Simulation summary

According to r2SCAN, V2RhPt8 (space group C2/m) has a mean Bader basin volume (V) of 8.9 Å³, a mean Bader basin volume (Rh) of 13.9 Å³ and a mean Bader basin volume (Pt) of 16.3 Å³.
According to HSEsol, HfSnGe2O8 (space group C2/m, No. 12) has a theoretical band gap of 3.62 eV.
According to r2SCAN+rVV10 with HSE06 band edges, Ho on Pr's site in CsPrS2 (space group R-3m) (remark: 4f levels left out) has a transition level above valence band (+2/+1) of 0.05 eV, a transition level below conduction band (+2/+1) of 2.96 eV, a transition level above valence band (+1/0) of 0.23 eV and a transition level below conduction band (+1/0) of 2.78 eV.
At the r2SCAN level, Zr4Ni3Rh (space group Pmm2, No. 25) shows a spin polarisation of the current, negative for the minority spin of 0.00 %, a lowest plasma frequency of any direction of 3.04 eV, a highest plasma frequency of any direction of 3.53 eV, a resistivity times mean free path of 15.7 10⁻¹⁶ Ω m², a resistivity times mean free path, along the best axis of 13.8 10⁻¹⁶ Ω m² and a resistivity times mean free path, along the worst axis of 18.1 10⁻¹⁶ Ω m².
According to SCAN, Ga3AsBi2 (space group P4/mmm) (remark: doubtful: it includes the strain energy of another functional's geometry) has a formation energy of 0.24 eV per atom.
At the r2SCAN level, HfTi5Ga6 (space group Immm, No. 71) shows a mean Bader basin volume (Hf) of 15.8 Å³, a mean Bader basin volume (Ti) of 12.0 Å³ and a mean Bader basin volume (Ga) of 19.1 Å³.
At the r2SCAN+rVV10 level, YAuSnTe3 (space group P21/m, No. 11) shows an electron mass (at 19° from a) of 0.24 m_e, an electron mass (along b) of 0.36 m_e and an electron mass (at 19° from the normal to the ab plane) of 1.7 m_e.
At the r2SCAN+rVV10 level, C10H18O4S2 (space group P21/c, No. 14) shows a field gradient Vzz (S) of 7.21 ×10²¹ V/m², a field gradient's asymmetry (S) of 0.68, a quadrupole coupling size (S) of 12.1 MHz and a highest NQR line (S) of 6.50 MHz.
According to PBEsol, WRuIr2 (space group P4/mmm, No. 123) has a volume of 14.2 Å³ per atom.
According to HSE06, stannite-type Cu2HgGeS4 has a lattice thermal conductivity along a at 300 K by the Boltzmann equation in HSE06 of 2.37 W/(m K), a lattice thermal conductivity along b at 300 K by the Boltzmann equation in HSE06 of 2.37 W/(m K), a lattice thermal conductivity along c at 300 K by the Boltzmann equation in HSE06 of 1.50 W/(m K), a free path beyond which half of the heat is carried at 300 K by the Boltzmann equation in HSE06 of 84.9 nm, a mean lattice thermal conductivity with one isotope of each element at 300 K by the Boltzmann equation in HSE06 of 2.10 W/(m K) and a share of the heat-carrying phonons' scattering that is by four-phonon collisions at 300 K by the Boltzmann equation in HSE06 of 28.0 %.
According to r2SCAN, a random solid solution of BaxRu1−xO (x = 0.938) (space group Fm-3m, No. 225) has a mean sizes of spin moments in atomic spheres (Ru) of 1.11 μB.
According to r2SCAN+U, Ba2V3O9 (space group P21, No. 4) has a mean phonon frequency (Ba) of 92 cm-1, a mean phonon frequency (V) of 383 cm-1 and a mean phonon frequency (O) of 423 cm-1.
According to rev-vdW-DF2, a neutral Al-on-Y antisite defect (AlY) in Y3IrPd2Al3 (space group P31m, No. 157) (simulation box of 27 atoms) has a density of states within about 0.4 eV of the Fermi level of 0.649 states/eV per atom.
According to r2SCAN, a random solid solution of ScxY1−xVO4 (x = 0.25) (space group I41/amd, No. 141) has a mean nearest neighbour distances (Sc–O) of 2.27 Å and a mean nearest neighbour distances (Y–O) of 2.36 Å.
According to PBEsol, Mg2Ir2Si (space group Immm) has a shear modulus of 59 GPa and a Young's modulus of 154 GPa.
At the HSE06+SOC level, n-type conduction in Ca3P6O6N8 (space group P-3, No. 147) shows a Seebeck coefficient at 900 K (doping 1e+18 per cm³) of -641 μV/K, a Seebeck coefficient at 900 K (doping 1e+19 per cm³) of -443 μV/K, a Seebeck coefficient at 900 K (doping 1e+20 per cm³) of -255 μV/K and a Seebeck coefficient at 900 K (doping 1e+21 per cm³) of -107 μV/K.